When CrPSe3 (Pnma) is calculated with r²SCAN+rVV10, the magnetisation is 0.31 T. When FePd8 (I4/mmm) is calculated with r²SCAN, the magnetisation is 0.56 T and the spin polarisation at Fermi level is -64 %. When Rb2NaCuBr5 (Cmc2_1) is calculated with r²SCAN+U+rVV10, the magnetisation is 0.040 T. We ran r²SCAN+U on AgCuMnCl6 (P-31c) and found that its magnetisation is 0.18 T and its spin polarisation at Fermi level is 100 %.